First-principles data

| Crystal | Symmetry | Theory | Result |
|---|---|---|---|
| CoGeNS2 | Pnma | r2SCAN+rVV10 | unit-cell volume (20 atoms) 296.4 Å³ |
| AuC2K | P4_2/mmc | r2SCAN | unit-cell volume (8 atoms) 197.4 Å³; volume per atom 24.68 Å³ |
| La2SnGe | Pm | r2SCAN | unit-cell volume 118.9 Å³; number of formula units Z 1 |
| Cs2AuH | Cmcm | r2SCAN+rVV10 | unit-cell volume (Z = 4) 575.5 Å³; volume per atom 35.97 Å³ |
| AlNi5Pb2 | I4/mmm | r2SCAN | unit-cell volume (16 atoms) 257.6 Å³; volume per atom 16.10 Å³ |
| TaMoW2 | Fm-3m | vdW-DF2 | unit-cell volume 279.4 Å³; number of atoms in the cell 16 |
| MoTiZn4 | P4/mmm | HSE06 | unit-cell volume 88.67 Å³; number of atoms in the cell 6 |
| C2HfNb2 | Immm | r2SCAN | unit-cell volume 138.8 Å³; number of atoms in the cell 10; volume per atom 13.88 Å³ |
| AsB2In4N5 | P3m1 | r2SCAN+rVV10 | unit-cell volume 165.5 Å³; number of formula units Z 1 |
| Pb2Se2TeZn | Immm | MACE-MPA-0 (machine-learned potential) | unit-cell volume (12 atoms) 334.4 Å³ |
| ordered Cd0.25Hg0.75Se | Cm | Stillinger-Weber (force field) | unit-cell volume 448.5 Å³; number of atoms in the cell 16; volume per atom 28.03 Å³ |
| C2Sc3Ti | Pmma | r2SCAN | unit-cell volume (Z = 8) 791.5 Å³ |
| Br2OSr2 | Ibam | r2SCAN+rVV10 | unit-cell volume (20 atoms) 537.8 Å³; volume per atom 26.89 Å³ |
| CHfW | P31m | LDA | unit-cell volume 121.0 Å³; number of atoms in the cell 9; volume per atom 13.45 Å³ |
| FePO4·H2O | C2/c | r2SCAN+U | unit-cell volume (Z = 4) 351.0 Å³; volume per atom 9.750 Å³ |
| Fe3MnZr2 | Pmna | r2SCAN | unit-cell volume 181.4 Å³; number of atoms in the cell 12; volume per atom 15.12 Å³ |